First-principles data

## BiSc₃S₆ (space group P2₁/m)
DFT-r2SCAN results
computed band gap: 1.84 eV

## B0.75Al0.25N (space group P63/mmc), random alloy
DFT-HSE06 results
remark: The cell didn't keep the structure that is given, since its atoms moved up to 1.1 Å from their sites, so its values are those of a distorted form
computed band gap: 3.92 eV

## Hg₃PaSe₂F₆ (space group C2/m)
DFT-HSE06 results
computed band gap: 0.85 eV

## CuAsF₆ (space group P-31c)
DFT-HSE06 results
computed band gap: 1.59 eV

## Hg₃Zn₃SSe₅ (space group P3m1), lattice fixed to that of Hg₃Cd₃SSe₅
DFT-HSE06 results
computed band gap: 0.45 eV

## AgAuSc₂O₄ (space group P2/m)
DFT-HSE06 results
computed band gap: 3.16 eV

## C14H12Cl2Te2 (space group C2/c)
DFT-HSE06 results
computed band gap: 2.91 eV

## Na₂Li₂CaP₂ (space group R-3m), uniaxial strain ε = -0.8% along [1-100]
DFT-HSE06 results
computed band gap: 1.88 eV